crystal; symmetry; functional; remark; result
tetragonal Au4TeSe5; I4/m; BEEF-vdW; -; unit cell volume (20 atoms) 452.2 Å³
monoclinic Y2O4; P21/c; r2SCANh; -; "unit-cell volume 145.3 Å³; number of formula units Z 2"
CdZnTe2; R3m; PW91; -; "volume of the conventional unit cell (hexagonal axes) 397.9 Å³; number of atoms in the cell 12"
Lu2CuAl3; Cm; HSE06; -; "volume of the conventional unit cell (12 atoms) 233.9 Å³; volume per atom 19.49 Å³"
Rb2Zn3Sn2S8; C222; r2SCAN; -; volume of the unit cell (Z = 2) 726.6 Å³
RbCO; I4/mmm; r2SCAN+rVV10; -; "unit-cell volume (12 atoms) 216.3 Å³; volume per atom 18.02 Å³"
Co3NiMn4; Im-3m; mBEEF; -; volume of the conventional unit cell (16 atoms) 186.8 Å³
HfZrGe2O8; P2; PBE; -; "volume of the conventional unit cell 152.2 Å³; number of formula units Z 1; volume per atom 12.68 Å³"
tetragonal Mg2NaRbP2; P4mm; PBEsol+D3(BJ); -; "cell volume 138.9 Å³; number of formula units Z 1"
tetragonal V3S2; I4/mmm; r2SCAN+rVV10; -; conventional cell volume (Z = 2) 146.0 Å³
C40 TaSi2; P6422; PBEsol; -; conventional cell volume (Z = 3) 128.6 Å³
tetragonal InZrSc; I4mm; HISS; -; cell volume (6 atoms) 137.5 Å³
orthorhombic NiMg4Ge; Cmce; r2SCAN; -; cell volume V (144 atoms) 2799 Å³
tetragonal CeRbO2F; P4/mmm; r2SCAN+rVV10; -; "unit cell volume 89.05 Å³; number of atoms in the cell 5; volume per atom 17.81 Å³"
tetragonal Yb2KRbP2; P4mm; r2SCAN+rVV10; -; "cell volume 185.3 Å³; number of formula units Z 1; volume per atom 30.89 Å³"
tetragonal Al8AgCuAu6La4; I-42m; HSE06; -; volume of the unit cell (Z = 2) 825.5 Å³
monoclinic Al6AgAuHf4; C2/m; PBEsol; -; "unit cell volume (24 atoms) 409.7 Å³; volume per atom 17.07 Å³"
orthorhombic IrBiS; Pca21; r2SCAN; -; "cell volume 237.5 Å³; number of formula units Z 4; volume per atom 19.79 Å³"
hexagonal Ni2Cr; P63/mmc; HSE06; doubtful: the cell isn't fully relaxed; unit cell volume (Z = 2) 66.98 Å³
cubic NbTaSr2O6; Fm-3m; r2SCAN; -; "unit cell volume 527.5 Å³; number of atoms in the cell 40"
cubic SnTa3; Pm-3n; PBEsol; -; volume of the unit cell (Z = 2) 145.7 Å³
trigonal Al4AgNi; P3m1; r2SCAN; -; "volume of the conventional unit cell (Z = 1) 88.99 Å³; volume per atom 14.83 Å³"
orthorhombic Pb3Pd; Pmmn; PET-OMat-S (machine-learned potential); -; "conventional cell volume 221.7 Å³; number of atoms in the cell 8"
tetragonal Ga2In4PtLa; P4/mmm; r2SCAN; -; volume of the unit cell (8 atoms) 183.0 Å³
pyrite-type RhTe2; -; PET-OMat-S (machine-learned potential); -; conventional cell volume (Z = 4) 277.6 Å³
CoNiI4; C2/m; rev-vdW-DF2; -; "unit cell volume (12 atoms) 332.2 Å³; volume per atom 27.68 Å³"
hexagonal TaGaC2; P63mc; r2SCAN+rVV10; -; volume of the conventional unit cell (Z = 2) 106.2 Å³
tetragonal Ru4LaB4; P42/n; r2SCAN; -; "unit cell volume (18 atoms) 228.1 Å³; volume per atom 12.67 Å³"
Zr3TaPt2Ge4; Cm; SevenNet-0 (machine-learned potential); -; unit cell volume (20 atoms) 361.4 Å³
cubic Eu3S4; I-43d; revPBE; -; unit cell volume (Z = 4) 649.9 Å³
hexagonal Bi5Pd3Cs; P6/mmm; r2SCAN; -; conventional cell volume (9 atoms) 282.1 Å³
Sr2Ni2As2N; C2/m; r2SCAN; -; "volume of the conventional unit cell 264.2 Å³; number of atoms in the cell 14"